Computed values

orthorhombic Zr$_5$Al (Cmmm) was studied in isotropic Eliashberg theory in r2SCAN, where its superconducting critical temperature T$_c$ (isotropic Migdal–Eliashberg, r2SCAN) equals 9.9 K. rhombohedral NaPd$_2$Te$_3$ (R3m) was studied in isotropic Eliashberg theory in r2SCAN, where its superconducting critical temperature T$_c$ (isotropic Migdal–Eliashberg, r2SCAN) equals 2.1 K.